| Compound | Space group | Case | Method | Remark | Result | measured |
|---|---|---|---|---|---|---|
| rhombohedral Ti<sub>5</sub>Al<sub>2</sub>CN<sub>2</sub> | R-3m | point defect V<sub>N</sub> (q = 0), N-rich conditions | DFT (r2SCAN) | - | formation energy E<sub>f</sub> 3.9 eV | - |
| monoclinic Al<sub>3</sub>InPAs<sub>3</sub> | Cm | - | AM05 | - | computed E<sub>g</sub> 0.0 eV | - |
| tetragonal MgHg<sub>3</sub>Te<sub>4</sub> | I-42m | n-type carriers | r2SCAN+SOC | The undoped crystal's own electrons and holes change the coefficient by 10 μV/K or more up to 10¹⁸ per cm³ at 600 K and up to 10¹⁸ at 900 K, and the second set's often at heavier doping and lower temperature too. Those values hang on the gap, and on giving electrons and holes the same relaxation time. r2SCAN usually makes a gap too narrow. HSE06 gives these bands a gap of 0.54 eV | largest ratio of power factor to scattering time at 600 K with a thermopower of at least 100 μV/K in magnitude 1.9 ×10¹⁰ W/(m K² s); largest ratio of power factor to scattering time at 900 K with a thermopower of at least 100 μV/K in magnitude 4.0 ×10¹⁰ W/(m K² s) | - |
| CsFe4HC13O13 | Cc | - | r2SCAN+rVV10 | - | V/N 15 A^3/atom | - |
| monoclinic Zn(BF<sub>4</sub>)<sub>2</sub> (zinc fluoroborate) | C2/c | - | r2SCAN+rVV10 | - | Zn 3d electron count per atom (filled states) 10; barycentre of the filled part of the Zn 3d band referenced to the valence band edge E<sub>v</sub> -2.71 eV; B 2p electron count per atom (filled states) 0.8; barycentre of the filled part of the B 2p band referenced to the valence band edge E<sub>v</sub> -4.62 eV; F 2p electron count per atom (filled states) 5.5; barycentre of the filled part of the F 2p band referenced to the valence band edge E<sub>v</sub> -2.45 eV | - |
| ZrMn6AlSn5 | P-6m2 | - | DFT (r2SCAN) | - | maximum local magnetic moment 3.52 Bohr magnetons; J<sub>s</sub> 0.00 T; absolute spin polarisation at the Fermi level 0.00 %; E(lowest non-FM order) − E(FM) -25 meV per magnetic atom | - |
| monoclinic C<sub>12</sub>H<sub>16</sub>Br<sub>2</sub>N<sub>2</sub>Na<sub>2</sub>O<sub>7</sub>S<sub>2</sub> | C2 | n-type carriers | HSE06+SOC | The electrons are so heavy that they may hop rather than move in bands, which the calculation assumes | max. power factor/τ (T = 300 K) 8.3 ×10¹⁰ W/(m K² s) | - |
| orthorhombic BaSc<sub>2</sub>Te<sub>4</sub> | Cmcm | - | r2SCAN+rVV10 | - | formation energy relative to the convex hull 44 meV per atom; cohesion energy 4.57 eV per atom; D<sub>calc</sub> 5.48 g/cm^3; ΔE<sub>f</sub> with SOC -1.614 eV per atom | - |
| monoclinic Sc<sub>6</sub>C<sub>2</sub>O | C2/m | - | DFT (r2SCAN) | - | number of electrons per f.u. not assigned to any atom 0.62 | - |
| cubic Co<sub>4</sub>InSe<sub>8</sub> | F-43m | - | DFT (r2SCAN) | - | shear modulus G 12.1 GPa; Young's modulus 34.2 GPa; Poisson's coefficient ν 0.42; D<sub>calc</sub> 6.09 g/cm^3; bulk modulus under hydrostatic loading 67.5 GPa; universal anisotropic index 0.40 | - |
| zinc-blende BeS | F-43m | +2% biaxial strain in the (111) plane | DFT (PBEsol) | - | computed E<sub>g</sub> 2.8 eV | unstrained BeS (F-43m): band gap = 5.5 eV |
| InGa7As8 | F-43m | O on As's site, site 16e at 0.13 0.13 0.13, in the growth that favours it most | r2SCAN with HSE06 band edges | - | defect formation energy at mid-gap 1.65 eV | - |
| orthorhombic SbN<sub>2</sub>F<sub>5</sub> | Immm | n-type carriers | HSE06+SOC | - | S (900 K, doping 1e+18 cm⁻³) -683 μV/K; S (900 K, doping 1e+19 cm⁻³) -485 μV/K; S (900 K, doping 1e+20 cm⁻³) -290 μV/K; S (900 K, doping 1e+21 cm⁻³) -121 μV/K | - |
| orthorhombic TaW<sub>4</sub>Mo<sub>3</sub> | Pmmm | - | DFT (r2SCAN) | - | enthalpy of formation 0.0 eV per atom | - |
| orthorhombic MgZnGa<sub>2</sub> | Pnma | - | DFT (r2SCAN) | - | product of resistivity and electron mean free path along the least favourable axis 26.6 ×10⁻¹⁶ Ω m² | - |
| monoclinic Rb<sub>2</sub>SnCl<sub>2</sub>Br<sub>4</sub> | C2/m | - | DFT (PBEsol) | - | average high-frequency dielectric constant 3.362; directionally averaged long-wavelength refractive index 1.833 | - |
| orthorhombic cesium lead tribromide | - | n-type carriers | HSE06+SOC | - | max. power factor/τ (T = 300 K) 8.5 ×10¹⁰ W/(m K² s); max. power factor/τ (T = 600 K) 16 ×10¹⁰ W/(m K² s); max. power factor/τ (T = 900 K) 21 ×10¹⁰ W/(m K² s) | - |
| C8H5ClN4 | P-1 | - | HSE06+D3(BJ) | - | computed E<sub>g</sub> 3.9 eV | - |
| orthorhombic ZnPd<sub>2</sub>PtO<sub>6</sub> | Cmmm | - | DFT (r2SCAN) | - | elastic constant C<sub>44</sub> 16.1 GPa; elastic constant C<sub>55</sub> 67.7 GPa; elastic constant C<sub>66</sub> 114 GPa | - |
| rhombohedral K<sub>3</sub>Cu<sub>3</sub>P<sub>2</sub> | R-3m | n-type carriers | HSE06+SOC | - | max. power factor/τ (T = 300 K) 11 ×10¹⁰ W/(m K² s); max. power factor/τ (T = 600 K) 38 ×10¹⁰ W/(m K² s); max. power factor/τ (T = 900 K) 68 ×10¹⁰ W/(m K² s) | - |
| tetragonal V<sub>7</sub>Si | I4/mmm | - | DFT (r2SCAN) | - | EFG asymmetry (Si) 0.00 | - |
| Fr3AuS2 | R-3c | - | r2SCAN+rVV10 | - | in-plane (ab) hole effective mass 2.1 mₑ; c-axis hole mass m<sub>h</sub>,c 2.0 mₑ | - |
| cubic Sc<sub>2</sub>MgAg | Fm-3m | - | DFT (r2SCAN) | - | spectral position of the reflectivity minimum 700 nm; reflectance R(λ<sub>dip</sub>) 40 % | - |
| rhombohedral Fe<sub>3</sub>Ga<sub>2</sub> | R-3m | (11-20) surface, film 6.1 angstroms in thickness | HSE12 | doubtful: it includes the strain energy of another functional's geometry | specific surface energy 1.3 J m⁻² | - |